Computed values

Within DFT-r2SCAN, Sr2Pt2In3Sn [Cm] is found to have a mean atoms-in-molecules (AIM) charge on Sr of 1.37 e, a mean atoms-in-molecules (AIM) charge on Pt of -1.50 e, a mean atoms-in-molecules (AIM) charge on In of 0.09 e and a mean atoms-in-molecules (AIM) charge on Sn of -0.02 e.